Task: estimate the r²SCAN with spin–orbit coupling result for orthorhombic MnCu4Ga (space group Cmmm).
Answer: MCA constant 0.026 MJ/m³, magnetic anisotropy energy (MAE) 0.012 meV per magnetic atom, anisotropy field 0.11 T, magnetic hardness parameter 0.29, upper bound on (BH)_max 42 kJ/m³ and net spin magnetization 0.61 T

Task: estimate the r²SCAN+rVV10 result for cubic Cs4CaCd3Cl12 (space group Im-3m).
Answer: occupation n_5p per Cs atom 6.0, occupied Cs 5p band center relative to the valence band maximum -5.99 eV, occupation n_4d per Cd atom 10, occupied Cd 4d band center relative to the valence band maximum -6.67 eV, occupation n_3p per Cl atom 5.7 and occupied Cl 3p band center relative to the valence band maximum -1.27 eV

Task: estimate the r²SCAN+rVV10 result for rhombohedral molybdenum disulfide (MoS2) (space group R-3m).
Answer: density ρ 4.529 g/cm³, mean nearest-neighbour distance 2.418 Å, lattice constant a 3.194 Å, cell length c 19.93 Å and average distance from the Mo site to its 6 nearest neighbors 2.418 Å
Experiment gives MoS2 (hexagonal, P63/mmc) a density of 5060 kg/m³ (298 K).

Q: What does r²SCAN with spin–orbit coupling give for tetragonal CrRh5P (space group P4/mmm)?
A: The magnetic anisotropy energy (MAE) is 0.10 meV per magnetic atom.

Q: What does DFT-r2SCAN give for triclinic Ag2InAsS4 (space group P1)?
A: The refractive index for light polarized at θ = 78° from z and φ = −171° from x is 3.007, the refractive index for light polarized at θ = 61° from z and φ = 92° from x is 3.071 and the refractive index for light polarized at θ = 32° from z and φ = −60° from x is 3.188.

Q: What does r²SCAN+rVV10 give for Ga2TaSe5 (space group C2)?
A: The maximum local moment m_max is 0.38 Bohr magnetons and the magnetic polarization J is 0.00 T.

Task: estimate the MS-PBEl result for wolframite-type manganese molybdate.
Answer: net magnetization 0.83 μB/atom

Task: estimate the DFT-r2SCAN result for tetragonal LaAcTc2O10 (space group P-4m2).
Answer: G-modulus 10 GPa and Young modulus 26 GPa

Q: What does DFT-r2SCAN give for tetragonal Cr2FeZnN (space group P4/mmm)?
A: The average QTAIM atomic volume of Cr is 11.2 Å3, the average QTAIM atomic volume of Fe is 11.9 Å3, the average QTAIM atomic volume of Zn is 15.6 Å3 and the average QTAIM atomic volume of N is 9.2 Å3.

Q: What does r²SCAN with HSE06 band edges give for Mg substituting for Al (Mg_Al) in monoclinic AgAlGe2O6 (space group C2/c) (remark: further charges may be stable)?
A: The (0/−1) charge transition level above the VBM is 1.51 eV and the (0/−1) charge transition level below the CBM is 1.73 eV.

Q: What does r²SCAN shifted to the HSE06 gap with spin–orbit coupling give for monoclinic KBiP4O12 (space group P21/c)?
A: The photon energy at which the direct absorption coefficient reaches 1 μm⁻¹ is 5.38 eV, the computed absorption onset energy minus bandgap is 0.03 eV, the photon energy at which the direct absorption coefficient reaches 10 μm⁻¹ is 5.41 eV, the linear absorption coefficient (direct transitions, 589 nm) is 0.00 per μm and the theoretical maximum power conversion efficiency of a 0.5 μm thick solar cell from direct absorption is 0.0 %.

Task: estimate the DFT-r2SCAN result for Ag6Se2F (space group C2/m).
Answer: cell volume per atom 17.9 Å3/atom

Task: estimate the MACE-MPA-0 (machine-learned potential) result for tetragonal Zr4CrZn3 (space group P4/mmm).
Answer: C44 51.50 GPa, νH 0.316, longitudinal acoustic velocity (polycrystalline average) 4.786 km s⁻¹, isotropic aggregate VS 2.481 km s⁻¹ and Debye temperature derived from elastic moduli 314.0 K

Q: What does r²SCAN+rVV10 give for InP2S6 (space group R3)?
A: The layer exfoliation energy is 16.1 meV/Å², the energy of exfoliation is 56 meV atom⁻¹, the Fermi-level DOS of the isolated layer is 0.61 per eV per atom, the monolayer work function is 6.70 eV and the single-layer total magnetization is 0.91 μB per formula unit.

Q: What does DFT-HSE06 give for orthorhombic SrNi2O3 (space group Cmmm) (remark: doubtful: it includes the strain energy of another functional's geometry)?
A: The E_form is -1.76 eV per atom.

Task: estimate the DFT-r2SCAN result for orthorhombic Ni2CrS4 (space group Imma) (remark: metallic, and in good metals electrons carry most of the heat).
Answer: bulk-to-shear modulus ratio 2.07, vl 5.65 km s⁻¹, transverse wave speed cT 3.06 km s⁻¹, average sound velocity 3.42 km s⁻¹, Debye characteristic temperature 404 K and theoretical minimum κL 1.0 W/mK

Task: estimate the PBEsol with spin–orbit coupling result for orthorhombic BaSn (space group Cmcm).
Answer: bulk resistivity at room temperature 68.0 μΩ cm

Q: What does DFT-PBEsol give for rhombohedral Na2SnTeO6 (space group R3) (+1% uniaxial strain along [0001])?
A: The εs is 8.2.

Task: estimate the HISS result for a (001)-oriented surface of tetragonal MoSn2O6 (space group P42/mnm) (4.9 Å film).
Answer: highest spin magnetic moment among all atomic sites 0.162 Bohr magnetons

Task: estimate the r²SCAN+U result for hexagonal Sr5Cr3O12Cl (space group P63).
Answer: EFG Vzz (Cr) -7.98 ×10²¹ V/m², asymmetry parameter of the electric field gradient at Cr 0.96, abs(CQ) for Cr 28.9 MHz, highest Cr NQR frequency 16.5 MHz, EFG Vzz (Cl) 2.75 ×10²¹ V/m² and asymmetry parameter of the electric field gradient at Cl 0.00

Task: estimate the r²SCAN+rVV10 result for monoclinic CsAgSrCl4 (space group P21/m).
Answer: convex hull distance ΔE_hull 60 meV atom⁻¹, cohesive energy 3.66 eV per atom and density ρ 3.71 g/cm³

Task: estimate the r²SCAN with spin–orbit coupling result for Hf2VPt9 (space group P4/mmm).
Answer: net spin magnetization 0.10 T

Q: What does r²SCAN with spin–orbit coupling give for rhombohedral aluminum carbide?
A: The intrinsic thermopower at 900 K is -655 uV/K.

Task: estimate the DFT-HSE06 result for monoclinic NH4B11O16(OH)2 (space group C2/c).
Answer: computed VBM–CBM gap 7.67 eV